First-principles data

According to r²SCAN+rVV10, C18H10N2SSe (space group Pmn21) has an electron DOS effective mass of 5.4 m_0, a conduction band effective density of states N<sub>c</sub> at room temperature of 3.1e+20 cm⁻³, an energy separation between the two lowest conduction bands of 0.00 eV, a valence-band hole effective mass of 4.5 m_0, a m<sub>h</sub>* (DOS) of 6.5 m_0 and a valence band effective density of states N<sub>v</sub> at room temperature of 4.1e+20 cm⁻³.
According to r²SCAN shifted to the HSE06 gap, K<sub>3</sub>CuMg<sub>2</sub>F<sub>9</sub> (space group C2/m) has a direct absorption edge (α = 1 μm⁻¹) of 5.37 eV, a theoretical optical absorption onset relative to E<sub>g</sub> of 0.89 eV, a direct absorption edge (α = 10 μm⁻¹) of 7.56 eV, a 589 nm absorption coefficient due to k-conserving transitions of 0.00 per μm and an ideal PCE at 0.5 μm absorber thickness (direct transitions only) of 0.0 %.
At the MS-PBEl level, Ga<sub>4</sub>N<sub>2</sub>PAs (space group R3m) (with the lattice vectors of Al<sub>4</sub>N<sub>2</sub>PAs) shows a density of states within about 0.2 eV of the Fermi energy of 0.070 states/eV per atom.
At the r²SCAN+rVV10 level, BaRhIrSb<sub>2</sub> (space group I-4m2) shows a Bader partial charge averaged over Ba sites of 1.24 e, a Bader partial charge averaged over Rh sites of -0.43 e, a Bader partial charge averaged over Ir sites of -0.81 e and a Bader partial charge averaged over Sb sites of 0.00 e.
According to r2SCAN, ordered CoGa<sub>0.5</sub>Al<sub>0.5</sub> (space group P4/mmm) has an occupation n_3d per Co atom of 8.0, a barycentre of the filled part of the Co 3d band referenced to the Fermi energy of -2.10 eV, an occupation n_4s per Ga atom of 1.0, a barycentre of the filled part of the Ga 4s band referenced to the Fermi energy of -8.06 eV, an occupation n_4p per Ga atom of 2.4 and a barycentre of the filled part of the Ga 4p band referenced to the Fermi energy of -4.69 eV.
According to AM05+SOC, ZrVS<sub>4</sub> (space group P2/m) has a net spin moment of 0.17 μB/atom.
According to r2SCAN, Sc<sub>5</sub>HfZn<sub>6</sub> (space group Cmmm) has an ω<sub>p</sub> of 3.79 eV, a √⟨v_F²⟩ of 3.88 ×10⁵ m/s, a ρ<sub>0λ</sub> product of 14.5 ×10⁻¹⁶ Ω m², a lowest free-carrier plasma energy of 3.64 eV, a max. plasma freq. of 3.99 eV and a resistivity × MFP along the best axis of 12.9 ×10⁻¹⁶ Ω m².
According to HSE06, C14H16MnN2O6 (space group P21/c) has a theoretical E<sub>g</sub>^dir of 3.29 eV.
At the PBEsol level, TlS(210) (space group Fm-3m) shows a work function of 4.25 eV.
At the r²SCAN+SOC level, AuCl (space group I4<sub>1</sub>/amd) shows an intrinsic thermopower at 900 K of -480 μV/K.
At the r²SCAN+rVV10 level, amorphous Si64Al28P8 oxide (remark: a learned potential made the glass) shows a dens. of 2.454 g/cm³, a modulus of elasticity in tension of 75.599 GPa, an avg. CN of cations of 4.040, an average distance between bonded atoms of 1.651 Å and a formation energy per atom of -2.956 eV/atom.
At the isotropic Eliashberg theory in r²SCAN level, Ti<sub>2</sub>NbCN<sub>2</sub> (space group R3m) shows a superconducting critical temperature T<sub>c</sub> from the isotropic Eliashberg equations of 3.4 K.